Calculated properties

According to r2SCAN and r2SCAN+rVV10, BaAsSe3 (space group P21/c) has an electronic permittivity of 6.42, an ionic permittivity of 3.80, a refractive index of 2.53, a birefringence of 0.071, a reflectance below the gap of 0.188 and an electronic polarisability of 23.1 Å³ per formula unit. According to r2SCAN+rVV10, Cu2HgSiTe2Se2 (space group Fmm2) has a theoretical band gap of 0.12 eV. At the r2SCAN level, YAcPuO6 (space group P-31c, No. 163) shows an energy of formation of -3.30 eV per atom. According to r2SCAN, Pd12AuB4 (space group Im-3, No. 204) has a theoretical band gap of 0.00 eV. According to PBEsol, Ca2Co2AgAuGe4 (space group C222, No. 21) (remark: not the ground state) has a density of 7.387 g/cm³, a mean distance to the nearest neighbour of 2.610 Å, a lattice constant a of 5.850 Å, a lattice constant b of 10.40 Å, a lattice constant c of 5.865 Å and a mean distance from Au to its 4 nearest neighbours of 2.477 Å. At the SevenNet-l3i5 (machine-learned potential) level, Al3PAs2 (space group P3m1, No. 156) shows a shear modulus (Hill average) of 33.32 GPa, a Young's modulus (Hill average) of 86.49 GPa, an elastic constant C11 of 121.0 GPa, an elastic constant C12 of 53.89 GPa, an elastic constant C13 of 39.91 GPa and an elastic constant C33 of 132.8 GPa. At the r2SCAN level, Mo3PtN (space group Pm-3m, No. 221) shows a wavelength (dip in reflectance) of 610 nm and a reflectance (dip in reflectance) of 53 %. At the r2SCAN level, InHfSbO6 (space group P-31c, No. 163) shows a vibrational free energy (50 K) of 68 meV/atom, a vibrational free energy (100 K) of 67 meV/atom, a vibrational free energy (200 K) of 58 meV/atom, a vibrational free energy (298 K) of 42 meV/atom, a vibrational free energy (600 K) of -43 meV/atom and a vibrational free energy (1000 K) of -210 meV/atom. According to PBEsol, Si substituting for Ge in CuGeAsS (space group R3m) (1 in 13) has a substitution energy of -0.33 eV. At the r2SCAN level, interstitial chlorine diffusion in gallium phosphide (+1 charge state) (remark: not checked against measurements) shows a migration barrier (in all three dimensions) of 1.14 eV. At the HSEsol level, NaAgTe (space group P63/mmc, No. 194) shows a theoretical smallest direct gap of 1.062 eV. At the HSE06 level, PdTeCl2 (space group P-1) shows a theoretical least direct gap of 1.84 eV.